[r²SCAN] OsLaO4 (C2/c, no. 15): density = 8.49 g/cm³, cohesive energy = 6.11 eV/atom
[r2SCAN+rVV10] LiKTe (P6_3/mmc, no. 194): density = 3.15 g/cm³, cohesive energy = 2.90 eV/atom
[r2SCAN+rVV10] AgTlTe (Pnma, no. 62): density = 8.79 g/cm³, energy above competing phases = -15 meV/atom, cohesive energy = 2.92 eV/atom
[r2SCAN+rVV10] RaZnAsF (P4/nmm): density = 7.16 g/cm³, energy above competing phases = -31 meV/atom, cohesive energy = 3.89 eV/atom
[GGA-PBEsol] HfTaCN (P3m1): density = 14.29 g/cm³, mean distance to the nearest neighbour = 2.216 Å, lattice constant a = 3.096 Å, lattice constant c = 5.394 Å, mean distance from the Ta site to its 6 nearest neighbours = 2.214 Å
[GGA-PBEsol] Cd5PtTh3 (P-62m, no. 189): density = 11.15 g/cm³, states at Fermi level = 0.58 per eV per atom
[GGA-PBE] NiCSe (P2_13, no. 198), non-spin-polarized: density = 6.87 g/cm³, cohesive energy = 4.39 eV/atom, states at Fermi level = 0.12 per eV per atom
[r²SCAN] AlCaB3O7 (Cmme, no. 67): density = 3.45 g/cm³, cohesive energy = 6.63 eV/atom [expt.: density 3.44 g/cm³ (johachidolite, calculated from X-ray cell)]
[r2SCAN+rVV10] Ti3C2O2 (R-3m, no. 166): density = 4.41 g/cm³, energy above competing phases = 136 meV/atom, cohesive energy = 7.03 eV/atom, states at Fermi level = 0.11 per eV per atom
[r2SCAN+U+rVV10] MoLiRb2Cl6 (P-6m2, no. 187): density = 3.11 g/cm³, energy above competing phases = 44 meV/atom
[r²SCAN] BiZnSrH (P3m1, no. 156): density = 6.69 g/cm³, energy above competing phases = -59 meV/atom, cohesive energy = 2.60 eV/atom
[r2SCAN+rVV10] WGd2O6 (Ccce, no. 68): density = 8.31 g/cm³, energy above competing phases = 36 meV/atom, cohesive energy = 7.05 eV/atom